Task: estimate the r2SCAN meta-GGA result for Ta2Mo (space group No. 63).
Answer: electrons per atom (filled shells, Ta 5d) 3.9, band centre from the Fermi level (filled shells, Ta 5d) -1.96 eV, electrons per atom (filled shells, Mo 4d) 5.4 and band centre from the Fermi level (filled shells, Mo 4d) -1.96 eV